Within r²SCAN, Al1 Nb1 Rh2 (space group P4/mmm, #123) is found to have an E above hull of 0.0 meV per atom, a cohesive energy per atom of 6.06 eV atom⁻¹, a density of states at the Fermi level of 0.51 per eV per atom, a Sommerfeld parameter γ from the bare DOS at E_F of 4.80 mJ/(mol K²) and a crystallographic density D_x of 9.37 g/cc. Within r²SCAN, Pd1 Ru2 Y4 (space group R3̄m, #166) is found to have an E above hull of 61 meV per atom, a cohesive energy per atom of 5.20 eV atom⁻¹, a density of states at the Fermi level of 0.42 per eV per atom, a Sommerfeld parameter γ from the bare DOS at E_F of 7.00 mJ/(mol K²) and a crystallographic density D_x of 6.99 g/cc. La1 Zn17 Zr1 (space group R3m, #160) was studied in r²SCAN, where its E above hull equals 26 meV per atom, its cohesive energy per atom equals 2.06 eV atom⁻¹, its density of states at the Fermi level equals 0.18 per eV per atom, its Sommerfeld parameter γ from the bare DOS at E_F equals 8.2 mJ/(mol K²) and its crystallographic density D_x equals 7.59 g/cc. Within r²SCAN, La2 Mn1 Rh3 Sb4 (space group P4̄m2, #115) is found to have an E above hull of 47 meV per atom, a cohesive energy per atom of 4.65 eV atom⁻¹, a density of states at the Fermi level of 0.43 per eV per atom, a Sommerfeld parameter γ from the bare DOS at E_F of 10.2 mJ/(mol K²), a crystallographic density D_x of 8.43 g/cc and a spin-orbit-corrected formation energy per atom of -0.882 eV atom⁻¹.